Simulation summary

| crystal | space group | system | method | result |
|---|---|---|---|---|
| Sr₂Pt₄P₃ | I4̄m2 | - | r²SCAN | interband ε2 (0.5 eV) 29; interband ε2 (0.75 eV) 19; interband ε2 (1 eV) 22; interband ε2 (1.25 eV) 20; interband ε2 (1.5 eV) 19; interband ε2 (2 eV) 13 |
| LaRuGa | P4/nmm | - | r²SCAN | calculated band gap 0.00 eV |
| BaAuZn₂Al | Imm2 | - | r²SCAN | nearest neighbours (Zn–Zn) 2.59 Å; nearest neighbours (Au–Al) 2.62 Å; nearest neighbours (Ba–Zn) 3.48 Å |
| Ti₂SiN | P6₃/mmc | - | r²SCAN | resistivity times mean free path along worst axis 39.4 ×10⁻¹⁶ Ω m² |
| LaErIr₂ | P4/mmm | (114) surface plane | GGA-PBEsol | work function 3.09 eV |
| Cs7Li4TlTa4O16 | P1 | - | r²SCANh | volume 20.2 Å³/atom |
| Sc₃WC₃ | Cmcm | - | r²SCAN | absorption of a small sphere in water (400 to 700 nm) 16 μm²/μm³; absorption of a small sphere in water (700 to 1350 nm) 5.8 μm²/μm³ |
| La₂Ru₂I | P6₃/mmc | - | r²SCAN+rVV10 | interband ε2 (0.5 eV) 13; interband ε2 (0.75 eV) 19; interband ε2 (1 eV) 17; interband ε2 (1.25 eV) 19; interband ε2 (1.5 eV) 17; interband ε2 (2 eV) 14 |
| LaPdScSe₃ | P2₁/m | - | HSE06 + SOC | undoped conductivity over relaxation time (best conducting, 300 K) 0.040 ×10¹⁸ per Ω m s; undoped conductivity over relaxation time (best conducting, 600 K) 0.80 ×10¹⁸ per Ω m s; undoped conductivity over relaxation time (best conducting, 900 K) 2.7 ×10¹⁸ per Ω m s; undoped conductivity over relaxation time (second, 300 K) 0.030 ×10¹⁸ per Ω m s; undoped conductivity over relaxation time (second, 600 K) 0.62 ×10¹⁸ per Ω m s; undoped conductivity over relaxation time (second, 900 K) 2.2 ×10¹⁸ per Ω m s |
| Mg₃Pt | P6₃/mmc | (101̄1) surface plane, top layer Mg, then 2 Mg | r²SCAN | surface energy 1.00 J/m2 |
| DyGaO₃ | Pnma | - | r²SCAN | electron Frohlich coupling 1.71; electron polaron binding 125 meV; electron polaron mass 0.61 m_e; mean longitudinal polar phonon 72 meV |
| cubic AlP(100) on a hexagonal InN(101̄0) substrate | - | - | r²SCAN+rVV10 | work of separation 2.23 J/m²; shortest distance across 1.82 Å; interface dipole 0.678 eV |